Task: estimate the r2SCAN meta-GGA result for CaClInO2 in C2/m.
Answer: cell volume (Z = 4) 363.3 Å³

Task: estimate the r²SCAN0 result for LiYbW2O8 in P2/c.
Answer: unit cell volume 282.7 Å³ and number of formula units Z 2

Task: estimate the r2SCAN meta-GGA result for AgAl2CuSe4 in I-42m.
Answer: volume of the unit cell 368.5 Å³ and number of formula units Z 2

Task: estimate the r2SCAN meta-GGA result for Ag2CuHf in P4/nmm.
Answer: unit cell volume 136.9 Å³ and number of formula units Z 2

Q: What does r2SCAN meta-GGA give for LaPd2Sc in P4/mmm?
A: The volume of the conventional unit cell is 83.69 Å³, the number of formula units Z is 1 and the volume per atom is 20.92 Å³.

Q: What does vdW-DF3-opt2 give for half-Heusler MnNiSb in F-43m?
A: The unit cell volume (Z = 4) is 202.0 Å³.

Q: What does r2SCAN meta-GGA give for ordered Sn0.375Si0.125Ge0.5 in R3m?
A: The cell volume (hexagonal axes, 24 atoms) is 647.3 Å³ and the volume per atom is 26.97 Å³.

Task: estimate the r²SCAN+D3 result for SiS2-type BeCl2.
Answer: volume of the conventional unit cell 262.3 Å³, number of atoms in the cell 12 and volume per atom 21.86 Å³

Task: estimate the r2SCAN meta-GGA result for MnP-type GePd.
Answer: unit-cell volume 129.1 Å³ and number of atoms in the cell 8

Q: What does r2SCAN meta-GGA give for AgCu3Zr8 in P4/mmm?
A: The unit cell volume is 237.6 Å³ and the number of atoms in the cell is 12.

Task: estimate the rev-vdW-DF2 result for WMoTe4 in Cmm2.
Answer: unit cell volume 312.9 Å³ and number of formula units Z 2

Q: What does DFT (PBE) give for LaNiPt4 in Cmmm?
A: The unit-cell volume (12 atoms) is 217.3 Å³.

Q: What does r²SCAN+rVV10 give for As3GaMgSi in Cc?
A: The unit cell volume (Z = 4) is 553.0 Å³.

Task: estimate the r2SCAN meta-GGA result for BaI8La2 in C2/m.
Answer: unit cell volume (22 atoms) 896.7 Å³

Q: What does HSE06 hybrid DFT give for CoFeP2Pd2 in P-4m2?
A: The unit-cell volume (Z = 1) is 73.53 Å³.

Q: What does r²SCAN+U+rVV10 give for CrOF2 in Cc?
A: The conventional cell volume is 169.8 Å³, the number of formula units Z is 4 and the volume per atom is 10.61 Å³.

Task: estimate the r2SCAN meta-GGA result for MoSi6TiZr in P2.
Answer: unit cell volume 131.2 Å³ and number of atoms in the cell 9

Q: What does PET-OMat-S (machine-learned potential) give for Cd6S4SeTe in Cm?
A: The unit cell volume is 679.7 Å³ and the number of formula units Z is 2.

Q: What does r2SCAN meta-GGA give for Au3GeSr2 in R-3m?
A: The volume of the unit cell (hexagonal axes, 18 atoms) is 408.2 Å³ and the volume per atom is 22.68 Å³.

Task: estimate the DFT (PBEsol) result for B2 AlNi.
Answer: conventional cell volume 23.45 Å³ and number of formula units Z 1

Task: estimate the r²SCAN+rVV10 result for SSeZr in P2_1/m.
Answer: unit cell volume 146.4 Å³ and number of formula units Z 2

Q: What does r²SCAN+rVV10 give for Ga4AlAs5 in R3m?
A: The conventional cell volume (hexagonal axes, 30 atoms) is 676.2 Å³ and the volume per atom is 22.54 Å³.

Task: estimate the r²SCAN+rVV10 result for AsTi in P6_3/mmc.
Answer: cell volume 137.0 Å³ and number of formula units Z 4

Task: estimate the DFT (PBE) result for I3PbTl in Cmcm.
Answer: cell volume V 872.3 Å³ and number of atoms in the cell 20

Task: estimate the r²SCAN+rVV10 result for Al4As4CdS in Cm.
Answer: conventional cell volume (20 atoms) 460.4 Å³

Q: What does HSEsol give for cubic Cs3Sb in Fm-3m?
A: The unit-cell volume is 739.5 Å³ and the number of formula units Z is 4.

Q: What does HSE06 hybrid DFT give for Ga3InP4 in R3m?
A: The cell volume V (hexagonal axes) is 520.5 Å³ and the number of formula units Z is 3.

Task: estimate the r2SCAN meta-GGA result for N8Ta3Ti2W2 in P6_3/mmc.
Answer: unit cell volume (30 atoms) 320.4 Å³

Task: estimate the r2SCAN meta-GGA result for Bi2SiO5 in Cmc21.
Answer: unit cell volume (32 atoms) 447.0 Å³ and volume per atom 13.97 Å³

Task: estimate the r2SCAN meta-GGA result for GeO2 in I-43m.
Answer: cell volume (36 atoms) 721.1 Å³

Task: estimate the DFT (PBEsol) result for AsKTe3 in Immm.
Answer: unit cell volume 666.2 Å³ and number of atoms in the cell 20

Task: estimate the HSE06 hybrid DFT result for orthorhombic NiGe in Pnma.
Answer: unit cell volume (8 atoms) 105.3 Å³